Within DFT (r2SCAN), VAu6Zn (space group P4/mmm, No. 123) is found to have a V 3d orbital occupancy per atom of 3.9, a centre of gravity of the occupied V 3d states with respect to the Fermi energy of -1.21 eV, an Au 5d orbital occupancy per atom of 9.7, a centre of gravity of the occupied Au 5d states with respect to the Fermi energy of -4.68 eV, a Zn 3d orbital occupancy per atom of 10 and a centre of gravity of the occupied Zn 3d states with respect to the Fermi energy of -7.83 eV.

Within r²SCAN+rVV10, C12H16ClN (space group P21) is found to have a Cl 3p orbital occupancy per atom of 5.7 and a band center ε_3p − E_VBM of occupied Cl states of -0.71 eV.

Within DFT (r2SCAN), La3Co7Al2 (space group R-3m, No. 166) is found to have an Al 3p orbital occupancy per atom of 2.3 and a centre of gravity of the occupied Al 3p states with respect to the Fermi energy of -3.25 eV.

Within DFT (r2SCAN), TlIrF6 (space group R-3, No. 148) is found to have a F 2p orbital occupancy per atom of 5.5 and a band center ε_2p − E_VBM of occupied F states of -4.37 eV.

Tl3InCr2Se6 (space group C2/m) was studied in r²SCAN+rVV10, where its Cr 3d orbital occupancy per atom equals 4.7, its centre of gravity of the occupied Cr 3d states with respect to the Fermi energy equals -2.62 eV, its Se 4p orbital occupancy per atom equals 4.6 and its centre of gravity of the occupied Se 4p states with respect to the Fermi energy equals -3.12 eV.

Within r²SCAN+rVV10, CoTi4Te8 (space group C2/m, No. 12) is found to have a Te 5p orbital occupancy per atom of 4.4 and a centre of gravity of the occupied Te 5p states with respect to the Fermi energy of -3.30 eV.

Na2Ni5O10 (space group P-1, No. 2) was studied in r²SCAN+U, where its Ni 3d orbital occupancy per atom equals 8.0, its band center ε_3d − E_VBM of occupied Ni states equals -4.11 eV, its O 2p orbital occupancy per atom equals 4.9 and its band center ε_2p − E_VBM of occupied O states equals -3.71 eV.

Within DFT (r2SCAN), La2CuZn3 (space group Fmmm) is found to have a Zn 3d orbital occupancy per atom of 9.9 and a centre of gravity of the occupied Zn 3d states with respect to the Fermi energy of -7.35 eV.

Within r²SCAN+rVV10, KZrPS5 (space group C2/m) is found to have a K 3p orbital occupancy per atom of 6.0, a band center ε_3p − E_VBM of occupied K states of -12.63 eV, a Zr 4d orbital occupancy per atom of 2.6, a P 3p orbital occupancy per atom of 2.8, a S 3p orbital occupancy per atom of 4.6 and a band center ε_3p − E_VBM of occupied S states of -1.97 eV.

SrPdZn2Si (space group Imm2, No. 44) was studied in DFT (r2SCAN), where its Pd 4d orbital occupancy per atom equals 9.5, its centre of gravity of the occupied Pd 4d states with respect to the Fermi energy equals -3.28 eV, its Zn 3d orbital occupancy per atom equals 10, its centre of gravity of the occupied Zn 3d states with respect to the Fermi energy equals -7.49 eV, its Si 3p orbital occupancy per atom equals 3.8 and its centre of gravity of the occupied Si 3p states with respect to the Fermi energy equals -2.78 eV.

Within r²SCAN+rVV10, Sr4AsSe2Cl (space group I4/mmm) is found to have a Cl 3p orbital occupancy per atom of 5.8 and a band center ε_3p − E_VBM of occupied Cl states of -5.27 eV.

La3Pt2In3 (space group P-62m, No. 189) was studied in DFT (r2SCAN), where its La 5d orbital occupancy per atom equals 2.1, its centre of gravity of the occupied La 5d states with respect to the Fermi energy equals -2.48 eV, its La 4f orbital occupancy per atom equals 0.2, its centre of gravity of the occupied La 4f states with respect to the Fermi energy equals -1.87 eV, its Pt 5d orbital occupancy per atom equals 8.9 and its centre of gravity of the occupied Pt 5d states with respect to the Fermi energy equals -3.24 eV.

half-Heusler CePdBi was studied in r²SCAN+rVV10, where its Bi 6s orbital occupancy per atom equals 1.6, its band center ε_6s − E_VBM of occupied Bi states equals -10.96 eV, its Bi 6p orbital occupancy per atom equals 3.6 and its band center ε_6p − E_VBM of occupied Bi states equals -2.45 eV.

Within r²SCAN+rVV10, C42H24N4 (space group P-1, No. 2) is found to have a C 2p orbital occupancy per atom of 2.8, a band center ε_2p − E_VBM of occupied C states of -5.37 eV, a H 1s orbital occupancy per atom of 0.7, a band center ε_1s − E_VBM of occupied H states of -6.31 eV, a N 2p orbital occupancy per atom of 3.5 and a band center ε_2p − E_VBM of occupied N states of -4.00 eV.

Y3CmV4O16 (space group C222, No. 21) was studied in DFT (r2SCAN), where its Y 4d orbital occupancy per atom equals 1.1, its band center ε_4d − E_VBM of occupied Y states equals -3.33 eV, its Cm 6d electron count per atom (filled states) equals 1.1, its centroid of the occupied Cm 6d PDOS (VBM set to zero) equals -3.37 eV, its Cm 5f electron count per atom (filled states) equals 7.1 and its centroid of the occupied Cm 5f PDOS (VBM set to zero) equals -0.41 eV.

Within DFT (r2SCAN), ScZrAl2 (space group P4/mmm) is found to have a Sc 3d orbital occupancy per atom of 1.9, a centre of gravity of the occupied Sc 3d states with respect to the Fermi energy of -1.59 eV, a Zr 4d orbital occupancy per atom of 3.2, a centre of gravity of the occupied Zr 4d states with respect to the Fermi energy of -1.83 eV, an Al 3p orbital occupancy per atom of 2.3 and a centre of gravity of the occupied Al 3p states with respect to the Fermi energy of -2.60 eV.

RbTe3O6F (space group R-3, No. 148) was studied in DFT (r2SCAN), where its Rb 4p orbital occupancy per atom equals 6.0, its band center ε_4p − E_VBM of occupied Rb states equals -8.84 eV, its Te 5s orbital occupancy per atom equals 1.4, its band center ε_5s − E_VBM of occupied Te states equals -8.32 eV, its Te 5p orbital occupancy per atom equals 1.9 and its band center ε_5p − E_VBM of occupied Te states equals -4.39 eV.

Within DFT (r2SCAN), La12InSi6 (space group Im-3, No. 204) is found to have an In 5p orbital occupancy per atom of 2.6, a centre of gravity of the occupied In 5p states with respect to the Fermi energy of -0.94 eV, a Si 3p orbital occupancy per atom of 2.8 and a centre of gravity of the occupied Si 3p states with respect to the Fermi energy of -2.26 eV.

Within r²SCAN+rVV10, Y6Sb3AsSe2 (space group C2/m, No. 12) is found to have an Y 4d orbital occupancy per atom of 2.0, a Sb 5s orbital occupancy per atom of 1.5, a centre of gravity of the occupied Sb 5s states with respect to the Fermi energy of -9.80 eV, a Sb 5p orbital occupancy per atom of 3.9, a centre of gravity of the occupied Sb 5p states with respect to the Fermi energy of -2.86 eV and an As 4s orbital occupancy per atom of 1.5.

Within DFT (r2SCAN), Sc6AsS4 (space group Cmcm) is found to have a S 3p orbital occupancy per atom of 4.7 and a centre of gravity of the occupied S 3p states with respect to the Fermi energy of -5.54 eV.

La3Pd8Au (space group R3m, No. 160) was studied in DFT (r2SCAN), where its Au 5d orbital occupancy per atom equals 9.7 and its centre of gravity of the occupied Au 5d states with respect to the Fermi energy equals -4.18 eV.

tantalum ditelluride (TaTe2) (space group C2/m, No. 12) was studied in r²SCAN+rVV10, where its Ta 5d orbital occupancy per atom equals 4.0, its centre of gravity of the occupied Ta 5d states with respect to the Fermi energy equals -2.68 eV, its Te 5s orbital occupancy per atom equals 1.8, its centre of gravity of the occupied Te 5s states with respect to the Fermi energy equals -11.55 eV, its Te 5p orbital occupancy per atom equals 4.2 and its centre of gravity of the occupied Te 5p states with respect to the Fermi energy equals -3.25 eV.

Within r²SCAN+rVV10, Rb2YPaSe4 (space group P2/m) is found to have a Se 4p orbital occupancy per atom of 4.8 and a centre of gravity of the occupied Se 4p states with respect to the Fermi energy of -3.86 eV.

Within DFT (r2SCAN), rubidium tetraperoxoniobate (Rb3Nb(O2)4) (space group I-42m, No. 121) is found to have a Rb 4p orbital occupancy per atom of 6.0, a band center ε_4p − E_VBM of occupied Rb states of -9.59 eV, a Nb 4d orbital occupancy per atom of 2.4, a band center ε_4d − E_VBM of occupied Nb states of -3.72 eV, an O 2p orbital occupancy per atom of 4.5 and a band center ε_2p − E_VBM of occupied O states of -3.30 eV.